DFT results

## D019 Ir3W
PBEsol results
unit cell volume: 114.6 Å³
number of formula units Z: 2

## Co7Ir (Fmmm, #69)
vdW-DF-cx results
conventional cell volume: 352.2 Å³
number of atoms in the cell: 32